Computed values

compound & space group & functional & result \\
\hline
Ti5Cu6Al & Immm & HSE12 & volume of the conventional unit cell 342.8 Å³; number of formula units Z 2 \\
Fe4Si & R-3m & DFT (r2SCAN) & volume of the conventional unit cell (hexagonal axes, Z = 3) 170.5 Å³; volume per atom 11.37 Å³ \\
Ni5Ge & C2/m & DFT-PBEsol & volume of the conventional unit cell 128.9 Å³; number of formula units Z 2; volume per atom 10.74 Å³ \\
barium hexaselenohypodiphosphate & P21/c & r2SCAN+rVV10 & volume of the conventional unit cell (Z = 2) 572.8 Å³ \\
Zr8FeCoZn2 & I4/mmm & PET-OMat-S (machine-learned potential) & volume of the conventional unit cell 465.8 Å³; number of atoms in the cell 24 \\
LiZnAsO4 & R3 & DFT (r2SCAN) & volume of the conventional unit cell (hexagonal axes, 126 atoms) 1603 Å³ \\
Ti5NbRh6 & Immm & DFT (r2SCAN) & volume of the conventional unit cell 355.7 Å³; number of formula units Z 2 \\
monoclinic terbium(III) oxide & - & DFT (r2SCAN) & volume of the conventional unit cell 418.8 Å³; number of formula units Z 6 \\
CsKNaAlH6 & F-43m & PBEsol+D3(BJ) & volume of the conventional unit cell 535.0 Å³; number of formula units Z 4 \\
cobalt monoboride & Pnma & MACE-MPA-0 (machine-learned potential) & volume of the conventional unit cell (Z = 4) 62.07 Å³; volume per atom 7.758 Å³ \\
Cd5S2SeTe2 & Cm & Stillinger-Weber (force field) & volume of the conventional unit cell 575.9 Å³; number of formula units Z 2 \\
Rb2AuCuTe2 & C2/m & PBEsol+D3(BJ) & volume of the conventional unit cell (12 atoms) 406.7 Å³ \\
CdMg3O4 & Amm2 & DFT-PBE & volume of the conventional unit cell 226.7 Å³; number of atoms in the cell 16; volume per atom 14.17 Å³ \\
Pt2PdCo3 & P3m1 & HSE12 & volume of the conventional unit cell (6 atoms) 84.71 Å³; volume per atom 14.12 Å³ \\
Au6AlSe2 & P21/m & DFT-PBEsol & volume of the conventional unit cell 358.2 Å³; number of formula units Z 2; volume per atom 19.90 Å³ \\
CdZnGeO4 & Pmma & MACE-MPA-0+D3(BJ) (machine-learned potential) & volume of the conventional unit cell (14 atoms) 167.8 Å³ \\